Bi3SbSe6 (P2_1/m, No. 11) by r²SCAN+SOC (remark: The undoped crystal's own electrons and holes change the coefficient by 10 μV/K or more up to 10¹⁸ per cm³ at 600 K and up to 10¹⁹ at 900 K, and the second set's often at heavier doping and lower temperature too. Those values, of which some even have their sign reversed, hang on the gap, and on giving electrons and holes the same relaxation time. r2SCAN usually makes a gap too narrow. HSE06 gives these bands a gap of 0.86 eV) -> S_undoped(600 K) -346 μV/K, S_undoped(900 K) -238 μV/K
HfTi2Ni2Pd2As4 (Pm, No. 6) by r²SCAN+SOC (remark: The undoped crystal's own electrons and holes change the coefficient by 10 μV/K or more up to 10²⁰ per cm³ at 300 K, up to 10²¹ at 600 K and up to 10²¹ at 900 K, and the second set's often at heavier doping and lower temperature too. Those values, of which some even have their sign reversed, hang on the overlap, and on giving electrons and holes the same relaxation time. r2SCAN can close a real gap. HSE06 gives these bands no gap) -> S (undoped, third-best conducting axis, 300 K) -19 μV/K, S (undoped, third-best conducting axis, 600 K) -56 μV/K, S (undoped, third-best conducting axis, 900 K) -79 μV/K
LaMoN3 (R3c, No. 161) by r²SCAN+SOC (remark: The undoped crystal's own electrons and holes change the coefficient by 10 μV/K or more up to 10¹⁸ per cm³ at 900 K, and the second set's often at heavier doping and lower temperature too. Those values hang on the gap, and on giving electrons and holes the same relaxation time. r2SCAN usually makes a gap too narrow. HSE06 gives these bands a gap of 1.91 eV) -> Seebeck coefficient Sa of the undoped material at 900 K -166 μV/K, Seebeck coefficient along c at zero doping and T = 900 K -176 μV/K